Computed values

Within MACE-MPA-0+D3(BJ) (machine-learned potential), C20H17N3O3 (P1) (remark: doubtful: it relaxed to a cell whose proportions differ from the given one's by over 8%) is found to have a unit-cell volume (43 atoms) of 438.4 Å³.
hexagonal CdSe was studied in r2SCAN+D3(BJ), where its volume of the conventional unit cell (Z = 2) equals 113.9 Å³.
ScTaO4 (Pc) was studied in DFT (PBEsol), where its cell volume (12 atoms) equals 128.5 Å³.
Ca3V2O7 (I4/mmm) was studied in DFT (PBEsol), where its unit cell volume equals 268.4 Å³ and its number of formula units Z equals 2.
Within hybrid DFT (HSE06), VO2 (Fd-3m) is found to have a cell volume of 537.4 Å³, a number of atoms in the cell of 24 and a volume per atom of 22.39 Å³.
Au2MoO4 (P42/mcm) was studied in DFT (r2SCAN), where its cell volume V (14 atoms) equals 225.5 Å³.
SbPTeSe2 (Cm) was studied in r2SCAN+rVV10, where its cell volume equals 552.2 Å³, its number of formula units Z equals 4 and its volume per atom equals 27.61 Å³.
Within rev-vdW-DF2, Pb2NbMoSe4 (Pmm2) is found to have a volume of the unit cell of 191.8 Å³ and a number of atoms in the cell of 8.
Within SevenNet-l3i5 (machine-learned potential), Rh3Cu3Sn2 (R-3m) is found to have a volume of the conventional unit cell (hexagonal axes, 24 atoms) of 366.0 Å³.
Within hybrid DFT (HSE06), Rb2MnHgCl6 (Fm-3m) (remark: not the ground state) is found to have a conventional cell volume (40 atoms) of 1119 Å³ and a volume per atom of 27.98 Å³.
Within DFT (r2SCAN), TaNbMo2 (F-43m) is found to have a unit cell volume of 266.1 Å³ and a number of formula units Z of 4.
GaAlAs2 (P-4m2) was studied in GFN1-xTB (tight binding), where its cell volume V equals 182.4 Å³ and its number of formula units Z equals 2.
Pm3Ac2As2S2 (P-3m1) was studied in r2SCAN+rVV10, where its volume of the unit cell (9 atoms) equals 260.8 Å³.
Within DFT (r2SCAN), Ti6WSi (Pm-3) is found to have a unit cell volume of 130.5 Å³ and a number of formula units Z of 1.
Ir6Al2B (Fm-3m) was studied in DFT (r2SCAN), where its cell volume equals 487.1 Å³ and its number of atoms in the cell equals 36.
Within hybrid DFT (HSE06), MgCdSe2 (Cm) is found to have a unit-cell volume of 663.2 Å³, a number of formula units Z of 6 and a volume per atom of 27.63 Å³.
Within DFT (LDA), Ni2Al (Cmc21) is found to have a cell volume (Z = 4) of 133.5 Å³.
Within r2SCAN+rVV10, Hg3Cd2Be5Te10 (I-42d) is found to have a cell volume V of 2218 Å³ and a number of formula units Z of 4.
Within MS-B86bl, Sc3PdGa5 (P-62m) is found to have a conventional cell volume (Z = 1) of 157.9 Å³.
Within hybrid DFT (HSE06), Nb2W (I4/mmm) is found to have a cell volume (Z = 2) of 102.4 Å³.
CuAl4 (Cmmm) was studied in DFT (r2SCAN), where its unit-cell volume equals 161.0 Å³ and its number of formula units Z equals 2.
Rb3O (P63/mcm) was studied in r2SCAN+rVV10, where its volume of the unit cell equals 424.8 Å³ and its number of atoms in the cell equals 8.
MoSi2-type Hf2Cu (I4/mmm) was studied in HSE06+D3, where its unit cell volume (Z = 2) equals 108.2 Å³.
SrBe2PAs (I4mm) was studied in PET-OMAD-S (machine-learned potential), where its unit cell volume equals 171.4 Å³ and its number of formula units Z equals 2.
chalcopyrite CdSnAs2 was studied in PET-OMAD-S (machine-learned potential), where its unit cell volume equals 448.0 Å³, its number of atoms in the cell equals 16 and its volume per atom equals 28.00 Å³.
Li2BeSiTe4 (Fmm2) was studied in SevenNet-0 (machine-learned potential), where its unit cell volume (Z = 4) equals 884.6 Å³.
Te2Se (P-3m1) was studied in rev-vdW-DF2, where its volume of the unit cell equals 86.28 Å³ and its number of atoms in the cell equals 3.
Within MS2, Ba2ZrPbO6 (I4/m) is found to have a unit cell volume of 304.4 Å³, a number of atoms in the cell of 20 and a volume per atom of 15.22 Å³.
Sr2NbSnO6 (P4/mmm) was studied in SevenNet-0 (machine-learned potential), where its unit cell volume equals 139.5 Å³, its number of atoms in the cell equals 10 and its volume per atom equals 13.95 Å³.
CdZn4Se4Te (R3m) was studied in DFT (LDA), where its unit cell volume (hexagonal axes) equals 717.8 Å³ and its number of atoms in the cell equals 30.
Ni2Cu3 (C2/m) was studied in EAM (force field), where its unit cell volume (Z = 2) equals 116.3 Å³.
Within DFT (r2SCAN), BaZn(CN2)2 (Pbca) is found to have a unit-cell volume (64 atoms) of 978.6 Å³.